1. Hg₂AsBr [R3̄m, rhombohedral]: GGA-PBE conventional cell volume (hexagonal axes, 12 atoms) 319.7 Å³
2. PtCuAl₄ [I422, tetragonal]: PET-OMAD-S (machine-learned potential) unit cell volume 182.8 Å³, number of atoms in the cell 12
3. RbHf2Sb3O12 [R-3c]: PBE0 unit cell volume (hexagonal axes, Z = 6) 2001 Å³
4. Y3Ag4Si4 [Immm]: r²SCAN cell volume (22 atoms) 423.1 Å³
5. LiNiO₂ (lithium nickel oxide) [Pna2₁, orthorhombic]: r2SCAN+U conventional cell volume (16 atoms) 169.4 Å³
6. GeNb₃C₃Sn [Pmm2, orthorhombic]: rVV10 unit-cell volume 139.9 Å³, number of atoms in the cell 8
7. C3H5N2NaO4S [P21/c]: r2SCAN+rVV10 conventional cell volume 638.1 Å³, number of formula units Z 4
8. TaRuPtNi [Pmmm, orthorhombic]: MACE-MPA-0 (machine-learned potential) conventional cell volume 57.48 Å³, number of formula units Z 1
9. HfTa₃SiC₂ [Cmcm, orthorhombic]: HSE06 volume of the unit cell 386.7 Å³, number of atoms in the cell 28, volume per atom 13.81 Å³
10. Pb₅STe₄ [C2/m, monoclinic]: r²SCAN unit cell volume 661.5 Å³, number of formula units Z 2
11. Ti₂Ta₄Ge₂C₃N [R3̄m, rhombohedral]: r²SCAN volume of the unit cell (hexagonal axes) 458.6 Å³, number of atoms in the cell 36
12. Ac₂MnInO₆ [C2/m, monoclinic]: r2SCAN+U cell volume V 276.0 Å³, number of atoms in the cell 20
13. Sr₂In₂O₅ [C2/m, monoclinic]: GGA-PBEsol cell volume 264.2 Å³, number of atoms in the cell 18, volume per atom 14.68 Å³
14. KLiGa₂S₄ [I4̄, tetragonal]: PET-OMAD-S (machine-learned potential) conventional cell volume (16 atoms) 359.7 Å³
15. ZnGa₆Al₁₂ [R3̄, rhombohedral]: r²SCAN unit-cell volume (hexagonal axes) 988.4 Å³, number of atoms in the cell 57, volume per atom 17.34 Å³
16. Hf₂S (dihafnium sulfide) [P3̄m1, trigonal]: r²SCAN volume of the unit cell 57.93 Å³, number of atoms in the cell 3, volume per atom 19.31 Å³
17. ScAl₂In₃N₆ [P2/m, monoclinic]: r²SCAN unit cell volume (12 atoms) 133.4 Å³
18. Y₂NiGa [Amm2, orthorhombic]: GGA-PBEsol unit cell volume 169.7 Å³, number of formula units Z 2
19. LaScHfO₅ [C2/m, monoclinic]: r²SCAN cell volume V (Z = 4) 441.6 Å³, volume per atom 13.80 Å³
20. Rb2SrZn2Se2S2 [Cm]: MACE-MPA-0 (machine-learned potential) cell volume 523.8 Å³, number of formula units Z 2
21. Lu₂S₂Te [Immm, orthorhombic]: PET-OMAD-S (machine-learned potential) volume of the unit cell (Z = 2) 276.2 Å³
22. Ag₂PbGeTe₄ [Ama2, orthorhombic]: TPSS conventional cell volume (32 atoms) 999.8 Å³, volume per atom 31.24 Å³
23. Zr2Ti2GeSi [P4mm]: vdW-DF-cx volume of the conventional unit cell (6 atoms) 105.4 Å³
24. Ti₂Si [P4/nmm, tetragonal]: BEEF-vdW conventional cell volume (Z = 2) 94.22 Å³